Calculated properties

CrAl₃ (space group #139) by WC -> density of electronic states g(E) within roughly 0.4 eV on either side of the Fermi level 0.465 states/eV per atom, largest single-site spin moment (m_max) 2.012 μB